Simulation summary

## film of I4_1/amd HfSiO4 (110) on Pnma GaO2H (100)
r²SCAN+rVV10 results
work of separation: 1.34 J/m²
shortest distance across: 1.62 Å
interface dipole: 1.10 eV

## film of Pnma Cr3C2 (101) on P4_2/mnm GeO2 (110)
r²SCAN+rVV10 results
remark: this method failed a lab check: work of separation
work of separation: 2.18 J/m²

## P63/mmc Sm(0001) on P4/nmm Ta2Se(001)
r²SCAN+rVV10 results
work of separation: 1.66 J/m²
shortest distance across: 2.77 Å
contact potential: -0.37 eV

## film of Pnma CaH2 (001) on P4_2/mnm SnO2 (101)
r²SCAN+rVV10 results
work of separation: 1.83 J/m²
shortest distance across: 1.80 Å
interface dipole: -2.71 eV

## Ag(001) on Y2O3(110) (bixbyite structure)
r²SCAN+rVV10 results
remark: this method failed a lab check: a work of adhesion's change between two substrates
work of separation: 0.91 J/m²
work of adhesion (at most twice the metal's surface energy): 0.91 J/m²
contact angle: 107 degrees

## film of Fm-3m ZrC (100) on Fd-3m LiZn (100)
r²SCAN+rVV10 results
work of separation: 1.82 J/m²
shortest distance across: 1.99 Å
contact potential: 0.85 eV

## film of P4/nmm Bi2OS2 (001) on Fm-3m CaF2 (110), lattice match 2
r²SCAN+rVV10 results
work of separation: 0.336 J/m²
shortest distance across: 3.10 Å
interface dipole: 0.389 eV

## film of Fm-3m ZrN (100) on Pm-3n Nb3Au (100)
r²SCAN+rVV10 results
work of separation: 2.78 J/m²
shortest distance across: 2.23 Å
contact potential: -2.42 eV

## film of Pnma Pt3Ge2 (101) on F-43m BeSe (100)
r²SCAN+rVV10 results
remark: this method failed a lab check: work of separation
work of separation: 1.26 J/m²

## Amm2 BaTiO3(100) on I41/amd HfSiO4(110)
r²SCAN+rVV10 results
work of separation: 1.49 J/m²
shortest distance across: 1.88 Å
interface dipole: -1.57 eV

## film of P4/mbm Mo3B2 (100) on Pmn2_1 AgCu2PS4 (110)
r²SCAN+rVV10 results
remark: this method failed a lab check: work of separation
work of separation: 2.46 J/m²

## film of I4/mmm Bi2O2Te (112) on P4_2/nmc ZrO2 (001)
r²SCAN+rVV10 results
work of separation: 0.566 J/m²
shortest distance across: 2.32 Å

## film of Fm-3m LiCl (100) on P4_2/mcm AgTaF6 (001)
r²SCAN+rVV10 results
work of separation: 0.543 J/m²
shortest distance across: 2.01 Å
interface dipole: 0.217 eV

## film of Fm-3m PbS (111) on C222_1 Y3TaO7 (110)
r²SCAN+rVV10 results
work of separation: 0.75 J/m²
shortest distance across: 2.20 Å
interface dipole: -0.79 eV

## film of Fm-3m YSe (100) on Pmmn TaNi3 (001)
r²SCAN+rVV10 results
work of separation: 2.54 J/m²
shortest distance across: 2.44 Å
contact potential: -2.28 eV

## film of Fm-3m YSe (100) on P6/mmm BaAg5 (10-10)
r²SCAN+rVV10 results
work of separation: 1.14 J/m²
shortest distance across: 2.70 Å
contact potential: -1.48 eV

## film of P4_2/mnm IrO2 (101) on P6/mmm SrPd5 (10-10)
r²SCAN+rVV10 results
work of separation: 2.51 J/m²
shortest distance across: 2.29 Å
contact potential: 2.40 eV

## Fm-3m PbS(110) on Fddd InOF(101)
r²SCAN+rVV10 results
work of separation: 0.92 J/m²
shortest distance across: 2.37 Å
interface dipole: -1.03 eV

## film of Pm-3m ThTe (110) on R3m InGaZnO4 (11-20)
r²SCAN+rVV10 results
remark: this method failed a lab check: work of separation
work of separation: 2.56 J/m²

## film of I-42d AgInTe2 (110) on F-43m CdTe (110)
r²SCAN+rVV10 results
work of separation: 0.735 J/m²
shortest distance across: 2.76 Å
interface dipole: 0.0925 eV

## Ti(0001) on Al-ended Ti2AlC(0001) (211 MAX structure)
r²SCAN+rVV10 results
remark: this method failed its lab check
work of separation: 3.62 J/m²
work of adhesion (at most twice the metal's surface energy): 3.62 J/m²

## P63/mmc WSe2(0001) on Cmcm DyCl3(001), fit 3
r²SCAN+rVV10 results
work of separation: 0.202 J/m²
shortest distance across: 3.56 Å
interface dipole: 0.0107 eV

## film of P-6m2 MoP (10-11) on Pmn2_1 Cu2CdSiSe4 (110)
r²SCAN+rVV10 results
remark: this method failed a lab check: work of separation
work of separation: 1.42 J/m²

## film of I-42d AgInSe2 (101) on I4/mmm XeF2 (101)
r²SCAN+rVV10 results
work of separation: 0.208 J/m²
shortest distance across: 2.27 Å
interface dipole: 0.131 eV